DFT results

According to r2SCAN+rVV10, TiSi₂(010) [Fddd] covered by LaGa₂(101̄1) [P6/mmm] has a separation work of 2.08 J/m2, a minimum interfacial distance of 2.39 Å and a ΔΦ (LaGa₂ relative to TiSi₂) of -0.66 eV. According to r2SCAN+rVV10, Cr(110) on TiAl-terminated Ti₃AlC(111) has an ideal work of separation (W_sep) of 4.44 J/m2, a work of adhesion W_ad (at most 2γ_metal) of 4.44 J/m2, a wetting angle of 65 ° and a vertical distance across the interface of 2.24 Å. At the r2SCAN+rVV10 level, GeTe(112̄0) [R3m] covered by V(110) [Im3̄m] (remark: this method failed a lab check: work of separation) shows a separation work of 2.75 J/m2. At the r2SCAN+rVV10 level, Fd-3m Si(110) on Pmc21 AlGaN2(100) [wurtzite (11-20)], fit 2 shows a separation work of 2.24 J/m2, a minimum interfacial distance of 1.80 Å and an interface dipole barrier of 1.02 eV. At the r2SCAN+rVV10 level, SrMg₂As₂(101̄1) [P3̄m1] covered by Nb₄O₅(101) [P4₂/nmc] (remark: this method failed a lab check: work of separation) shows a separation work of 1.66 J/m2. According to r2SCAN+rVV10, BaHfN₂(001) [P4/nmm] covered by CaSe(100) [Fm3̄m] has a separation work of 0.982 J/m2, a minimum interfacial distance of 2.85 Å and an interface dipole barrier of 2.52 eV. According to r2SCAN+rVV10, R-3m Sr3V2O8(0001) on R-3c Ga2O3(01-12) has a separation work of 1.21 J/m2, a minimum interfacial distance of 1.95 Å and an interface dipole barrier of -3.11 eV. According to r2SCAN+rVV10, HfO₂(100) [P4₂/nmc] covered by PdAs₂(110) [Pa3̄] (remark: this method failed a lab check: work of separation) has a separation work of 0.784 J/m2. At the r2SCAN+rVV10 level, Pd₁₆S₇(110) [I4̄3m] covered by Nb₃Au(110) [Pm3̄n] shows a separation work of 4.58 J/m2 and a minimum interfacial distance of 2.44 Å. At the r2SCAN+rVV10 level, WS₂(0001) [P6₃/mmc] covered by LiF(100) [Fm3̄m] shows a separation work of 0.301 J/m2, a minimum interfacial distance of 2.90 Å and an interface dipole barrier of 0.107 eV. According to r2SCAN+rVV10, R-3m KLaO2(10-14) on Ima2 Ca2Al2O5(110) has a separation work of 1.28 J/m2, a minimum interfacial distance of 1.76 Å and an interface dipole barrier of -0.160 eV. At the r2SCAN+rVV10 level, SrSe(100) [Fm3̄m] covered by BaS(100) [Fm3̄m] shows a separation work of 0.958 J/m2, a minimum interfacial distance of 3.11 Å and an interface dipole barrier of -0.607 eV. At the r2SCAN+rVV10 level, KNbO₃(100) [Amm2] covered by ZnAl₂Se₄(100) [I4̄] shows a separation work of 0.141 J/m2, a minimum interfacial distance of 2.99 Å and an interface dipole barrier of 0.315 eV. According to r2SCAN+rVV10, Al₂O₃(0001) [R3̄c] covered by Nb₄AlC₃(0001) [P6₃/mmc] (remark: this method failed a lab check: work of separation) has a separation work of 1.57 J/m2. According to r2SCAN+rVV10, Fm-3m Pt(111) on Fd-3m MgCu2(110), fit 2 has a separation work of 3.89 J/m2, a minimum interfacial distance of 2.40 Å and a ΔΦ (Pt relative to MgCu₂) of 1.67 eV. At the r2SCAN+rVV10 level, Fm-3m DyH2(111) on Pm-3m NbRh3(111) shows a separation work of 2.87 J/m2, a minimum interfacial distance of 1.72 Å and a ΔΦ (DyH₂ relative to NbRh₃) of -2.00 eV. According to r2SCAN+rVV10, Si(110) [Fd3̄m] covered by ThNiSn(110) [F4̄3m] has a separation work of 2.41 J/m2, a minimum interfacial distance of 2.35 Å and an interface dipole barrier of -1.63 eV. At the r2SCAN+rVV10 level, MoSe₂(0001) [P6₃/mmc] covered by AlP(110) [F4̄3m] shows a separation work of 0.245 J/m2, a minimum interfacial distance of 3.38 Å and an interface dipole barrier of 0.00298 eV. At the r2SCAN+rVV10 level, Cu(111) [Fm3̄m] covered by PtTe(0001) [R3̄m] shows a separation work of 1.43 J/m2, a minimum interfacial distance of 2.50 Å and a ΔΦ (PtTe relative to Cu) of -0.245 eV. According to r2SCAN+rVV10, ThOTe(001) [P4/nmm] covered by ZnSe(100) [F4̄3m], fit 2 has a separation work of 0.520 J/m2, a minimum interfacial distance of 2.88 Å and an interface dipole barrier of 0.345 eV. At the r2SCAN+rVV10 level, Nb(110) on baddeleyite-structured HfO₂(111) (remark: this method failed a lab check: a work of adhesion's change between two substrates) shows an ideal work of separation (W_sep) of 2.09 J/m2, a work of adhesion W_ad (at most 2γ_metal) of 2.09 J/m2 and a wetting angle of 99.1 °. At the r2SCAN+rVV10 level, Pb(001) on Ti-terminated Ti₂AlN(0001) shows an ideal work of separation (W_sep) of 2.64 J/m2, a work of adhesion W_ad (at most 2γ_metal) of 0.933 J/m2, a wetting angle of 0 ° and a vertical distance across the interface of 2.43 Å. At the r2SCAN+rVV10 level, F-43m InAs(110) on Pm-3m LaAlO3(110) shows a separation work of 0.57 J/m2, a minimum interfacial distance of 2.14 Å and an interface dipole barrier of 0.41 eV. At the r2SCAN+rVV10 level, Pm-3m RuAl(100) on I4/mmm CaO2(001) (remark: this method failed a lab check: work of separation) shows a separation work of 6.16 J/m2.